- BC2O in Pmm2: revPBE (remark: doubtful: it relaxed to a cell whose proportions differ from the given one's by over 8%) unit cell volume 44.17 Å³, number of atoms in the cell 4
- monoclinic NbFe₂Pd₈ in C2/m, #12: PET-OMat-S (machine-learned potential) unit cell volume 330.3 Å³, number of atoms in the cell 22